First-principles data

Compound	Space group	Functional	Volume [Å³/atom]
Zn4SeTe3	R3m	SCAN+rVV10	26